According to DD-RSH-CAM, a vacant sulfur site in WSeS (tungsten sulfide selenide) in P3̄m1, #164 has an acceptor level (0/-) above E_v of 1.25 eV and an acceptor level (0/-) below E_c of 0.15 eV.
At the r²SCAN+rVV10 with HSE06 band edges level, chlorine incorporated on the sulfur sublattice in RbPaS₃ (rubidium protactinium sulfide) in Pm3̄m, #221 shows a donor level (+/0) above E_v of 1.59 eV and a donor level (+/0) below E_c of 0.53 eV.